First-principles data

Crystal & System & Theory & Remark & Result \\
\hline
a-Al₄₂.₈₆O₄₂.₈₆N₁₄.₂₉ & Clᵢ, mean over sites, Fermi level at the valence band's top, against Cl2 molecules & HSE06 & this method failed its lab check in oxides; a learned potential made the glass; the carrier often lies away from the defect & defect formation enthalpy in charge state +1 0.18 eV \\
a-O₄₅.₄₅Hf₁₈.₁₈Si₁₈.₁₈N₁₈.₁₈ & Kᵢ, mean over sites, Fermi level at the valence band's top, against bcc K & r²SCAN & the same calculation in HSE06 failed its lab check in oxides; a learned potential made the glass & defect formation enthalpy in charge state +1 -3.30 eV; defect formation enthalpy in charge state 0 -0.37 eV \\